At the r2SCAN+rVV10 level, magnesium(0001) covered by yttrium diboride (10-11) shows a work of separation W_sep of 1.44 J/m², a shortest distance across the interface of 2.52 Å and a contact potential of -0.589 eV. At the r2SCAN+rVV10 level, ScPt3(110) covered by LuPd(110) shows a work of separation W_sep of 4.35 J/m², a shortest distance across the interface of 2.63 Å and a contact potential of -1.37 eV. According to r2SCAN+rVV10, P-3m1 CaCd2Sb2(0001) on I4/mmm Sr3Ti2O7(001) has a work of separation W_sep of 0.869 J/m², a shortest distance across the interface of 2.28 Å and a dipole-induced potential shift at the interface of 2.04 eV. According to r2SCAN+rVV10, Ccce AuSn4(010) on Pm-3m TiRu(100) has a work of separation W_sep of 3.44 J/m², a shortest distance across the interface of 2.71 Å and a contact potential of 0.37 eV. According to r2SCAN+rVV10, P63/mmc Cd(10-11) on F-43m CdSe(110) (remark: this method failed a lab check: work of separation) has a work of separation W_sep of 0.78 J/m². At the r2SCAN+rVV10 level, Pnma SrCO3(001) on R-3m LaCuO2(01-12) shows a work of separation W_sep of 0.81 J/m², a shortest distance across the interface of 2.43 Å and a dipole-induced potential shift at the interface of -1.31 eV. According to r2SCAN+rVV10, tungsten diselenide (0001) covered by zirconium silicate (100) has a work of separation W_sep of 0.37 J/m², a shortest distance across the interface of 3.04 Å and a dipole-induced potential shift at the interface of 0.13 eV. According to r2SCAN+rVV10, barium zirconate (100) covered by cobalt(II,III) oxide (100) has a work of separation W_sep of 2.19 J/m², a shortest distance across the interface of 1.80 Å and a dipole-induced potential shift at the interface of 0.27 eV. At the r2SCAN+rVV10 level, R-3m PdCoO2(0001) on Im-3m W(111), fit 3 shows a work of separation W_sep of 5.46 J/m², a shortest distance across the interface of 2.39 Å and a contact potential of 0.0100 eV. At the r2SCAN+rVV10 level, Fm-3m K2SiF6(111) on P63/mmc WSe2(0001) shows a work of separation W_sep of 0.231 J/m², a shortest distance across the interface of 3.30 Å and a dipole-induced potential shift at the interface of -0.210 eV. According to r2SCAN+rVV10, tungsten monoboride (001) covered by rhodium(111) has a work of separation W_sep of 5.47 J/m², a shortest distance across the interface of 2.14 Å and a contact potential of 0.64 eV. At the r2SCAN+rVV10 level, barium aluminate (0001) covered by MgAu(111) (remark: this method failed a lab check: work of separation) shows a work of separation W_sep of 1.63 J/m². According to r2SCAN+rVV10, Pm-3m LaCd(100) on I4/mmm NbPd3(001) has a work of separation W_sep of 3.33 J/m², a shortest distance across the interface of 2.95 Å and a contact potential of -1.46 eV. According to r2SCAN+rVV10, Ia-3 Gd2O3(110) on Fm-3m CaF2(110) has a work of separation W_sep of 1.99 J/m², a shortest distance across the interface of 2.21 Å and a dipole-induced potential shift at the interface of -0.0322 eV. At the r2SCAN+rVV10 level, Pm-3m HfIr3(110) on Cc Cu2GeSe3(010) (remark: this method failed a lab check: work of separation) shows a work of separation W_sep of 3.02 J/m². At the r2SCAN+rVV10 level, cobalt distannide (110) covered by ruthenium(0001) shows a work of separation W_sep of 3.20 J/m², a shortest distance across the interface of 2.62 Å and a contact potential of 0.69 eV. According to r2SCAN+rVV10, monoclinic alumina(100) covered by barium orthotitanate (010) has a work of separation W_sep of 0.700 J/m², a shortest distance across the interface of 1.80 Å and a dipole-induced potential shift at the interface of -1.22 eV. According to r2SCAN+rVV10, Sr2Sn(001) covered by Ti2InN(0001) (remark: this method failed a lab check: work of separation) has a work of separation W_sep of 1.88 J/m². According to r2SCAN+rVV10, hexagonal gallium nitride (11-20) covered by LaRu2(100) (remark: this method failed a lab check: work of separation) has a work of separation W_sep of 2.88 J/m². According to r2SCAN+rVV10, SrZnF4(112) covered by calcium fluoride (111) has a work of separation W_sep of 1.15 J/m², a shortest distance across the interface of 1.98 Å and a dipole-induced potential shift at the interface of -0.0811 eV. According to r2SCAN+rVV10, sodium phosphide (0001) covered by Ag2BaS2(0001) has a work of separation W_sep of 1.22 J/m², a shortest distance across the interface of 2.48 Å and a dipole-induced potential shift at the interface of 2.06 eV. At the r2SCAN+rVV10 level, Si3Ge(210) [diamond structure (310)] covered by gold(111), coincidence cell 2 (remark: this method failed a lab check: work of separation) shows a work of separation W_sep of 2.22 J/m². According to r2SCAN+rVV10, calcium fluoride (111) covered by calcium tungstate (112) has a work of separation W_sep of 0.927 J/m², a shortest distance across the interface of 2.17 Å and a dipole-induced potential shift at the interface of -0.310 eV. At the r2SCAN+rVV10 level, Pm-3m YMg(100) on P43212 SiO2(101) (remark: this method failed a lab check: work of separation) shows a work of separation W_sep of 2.37 J/m². At the r2SCAN+rVV10 level, titanium(0001) covered by gallium(100) shows a work of separation W_sep of 3.38 J/m², a shortest distance across the interface of 2.59 Å and a contact potential of -0.227 eV. According to r2SCAN+rVV10, Fm-3m ZrC(100) on Pnma NiSi(001) has a work of separation W_sep of 3.06 J/m², a shortest distance across the interface of 1.81 Å and a contact potential of -0.455 eV. At the r2SCAN+rVV10 level, P63mc MgTe(10-10) on Pnma CsPbBr3(010) shows a work of separation W_sep of 0.511 J/m², a shortest distance across the interface of 2.56 Å and a dipole-induced potential shift at the interface of 0.335 eV. At the r2SCAN+rVV10 level, terbium(10-10) covered by YIr2(100) shows a work of separation W_sep of 3.83 J/m², a shortest distance across the interface of 2.61 Å and a contact potential of 1.35 eV. At the r2SCAN+rVV10 level, bismuth scandate (010) covered by xenon tetrafluoride (10-2) shows a work of separation W_sep of 1.34 J/m² and a shortest distance across the interface of 1.95 Å. At the r2SCAN+rVV10 level, xenon(111) covered by Bi3Se4(0001) (remark: this method failed a lab check: work of separation) shows a work of separation W_sep of 0.17 J/m². At the r2SCAN+rVV10 level, neodymium niobate (010) covered by BaMg2P2(0001) shows a work of separation W_sep of 0.82 J/m², a shortest distance across the interface of 1.99 Å and a dipole-induced potential shift at the interface of 0.46 eV. According to r2SCAN+rVV10, the thallium(0001)/barium fluoride (111) (fluorite type) interface (remark: this method failed a lab check: a work of adhesion's change between two substrates) has a work of separation W_sep of 0.32 J/m², a W_ad (capped at 2γ_metal) of 0.32 J/m² and a contact angle (CA) of 108 degrees.